| compound | space group | system | method | remark | result | measured |
|---|---|---|---|---|---|---|
| Sr2NiPdIn4 | Amm2 | - | r2SCAN | - | elastic constant (C44) 28.0 GPa; elastic constant (C55) 25.5 GPa; elastic constant (C66) 49.7 GPa | - |
| Nb3Ir | Pm-3n | (100) surface, ending in half a plane of Nb over Nb2Ir | r2SCAN | - | mean surface energy 2.79 J/m²; mean tensile surface stress averaged over directions 3.1 N/m | - |
| Sc5AuIn4 | No. 123 | - | r2SCAN | - | elastic constant (C11) 93.6 GPa; elastic constant (C12) 56.1 GPa; elastic constant (C13) 70.8 GPa; elastic constant (C33) 95.8 GPa; elastic constant (C44) 58.6 GPa; elastic constant (C66) 52.2 GPa | - |
| Lu(OH)2Br | No. 62 | - | r²SCAN+rVV10 | - | mean electron effective mass 1.10 electron masses | - |
| yavapaiite-type BaGe(PO4)2 | C2/m | interstitial O | r²SCAN with HSE06 band edges | further charges may be stable | zero phonon line (hole capture at charge -2) 3.29 eV; relaxation energy (hole capture at charge -2) 1.12 eV; mean phonon energy (hole capture at charge -2) 60 meV; classical barrier to nonradiative capture (hole capture at charge -2) 1.05 eV; emission peak if radiative (hole capture at charge -2) 2.17 eV; emission width at 300 K (hole capture at charge -2) 0.67 eV | - |
| SnZnS2 | No. 160 | (0001) in-plane biaxial strain of +1.5% | PBEsol on HSE06 bands with spin–orbit coupling | doubtful | electron mobility at 300 K (mean over directions) 34.28 cm²/(V s); electron mobility at 300 K (in the strained plane, on average) 42.25 cm²/(V s); electron mobility at 300 K (normal to the strained plane) 18.36 cm²/(V s); hole mobility at 300 K (mean over directions) 33.50 cm²/(V s); hole mobility at 300 K (in the strained plane, on average) 15.52 cm²/(V s); hole mobility at 300 K (normal to the strained plane) 69.46 cm²/(V s) | - |
| HfZrTiPd4As4 | Pm | at 600 K | r2SCAN | metallic, and in good metals electrons carry most of the heat; the lattice part leaves out scattering by electrons, so may be too high | lattice thermal conductivity 1.5 W/(m K); isotopically pure lattice thermal conductivity 1.5 W/(m K); lattice thermal conductivity in 100 nm grains 1.1 W/(m K); lattice thermal diffusivity 0.63 mm²/s; isochoric heat capacity 2.33 MJ/(m³ K); heat capacity weighted anharmonic linewidth percent of frequency 4.0 | - |
| LaYPd4 | No. 63 | - | r2SCAN | metallic, and in good metals electrons carry most of the heat | bulk over shear modulus 2.82; longitudinal sound speed 4.15 km/s; transverse sound speed 2.04 km/s; mean sound speed 2.29 km/s; Debye temperature 250 K; minimum lattice thermal conductivity 0.62 W/(m K) | - |
| YInV2O8 | No. 119 | - | r2SCAN | signs depend on the cell's orientation | ions' part of the Pockels coefficient (r13) 1.25 pm/V; ions' part of the Pockels coefficient (r51) -0.30 pm/V | - |
| KF(100)/NaCl(100) interface | - | - | r²SCAN+rVV10 with HSE06 band edges | - | valence offset (film less substrate) -0.995 eV; conduction offset (film less substrate) 0.719 eV | - |
| MnGaSn2S5 | No. 36 | - | r²SCAN+rVV10 | - | log moment slope with log volume -0.16; hydrostatic bulk modulus 20.2 GPa | - |
| La2Ag3ZnGa4 | No. 115 | - | r2SCAN | - | mean Bader basin volume (La) 23.3 Å³; mean Bader basin volume (Ag) 22.4 Å³; mean Bader basin volume (Zn) 17.9 Å³; mean Bader basin volume (Ga) 19.1 Å³ | - |
| CaLaNi4Ge4 | No. 123 | - | r2SCAN | - | shear modulus 42.7 GPa; Young's modulus 113 GPa; Poisson ratio 0.32; density 6.93 g/cm³; hydrostatic bulk modulus 104 GPa; universal anisotropy index 0.27 | - |
| Ba5InI4 | No. 87 | - | r²SCAN+rVV10 | - | resistivity times mean free path along worst axis 74.2 ×10⁻¹⁶ Ω m² | - |
| AlB2-type ZrB2 | P6/mmm | - | PBEsol | - | bulk modulus 251 GPa | bulk modulus = 215 GPa (AlB2 type) |
| Ba3Fe2O6 | No. 14 | - | r²SCAN+U | - | formation energy -2.39 eV per atom | - |